crystal, space group, method, remark, magnetic moment [μB per formula unit]
Co2 Se4 Zn1, "P3m1, trigonal", r2SCAN+rVV10, -, 0.00
Co5 Ni5 Y2, "Pmmm, orthorhombic", r²SCAN, -, 10.26
W2Te3Se, P-1, r2SCAN+rVV10, -, 0.00
Mn1 O6 Ti2 Zn1, "R3, rhombohedral", r2SCAN+U, -, 0.00
Cr1 F7 Y1, "P21/c, monoclinic", r2SCAN+U, -, 2.00
As2 Ca3 P1, "P-62m, hexagonal", r2SCAN+rVV10, -, 0.00
Br2 Ca3 O2, "C2/m, monoclinic", r²SCAN, -, 0.00
Fe6 O16 Se1 Sr4, "Fmm2, orthorhombic", r²SCAN, -, 0.00
WReSe4, P-6m2, GGA-PBE, another spin order may be lower, 0.59
Mn2HfWO8, Cmmm, r2SCAN+rVV10, not the ground state, 8.00
Co1 Cu2 O4 Sr1, "P4/mmm, tetragonal", mTASK, another spin order may be lower, 3.34
Zr4VMoC2N2, Pmma, r²SCAN, -, 0.00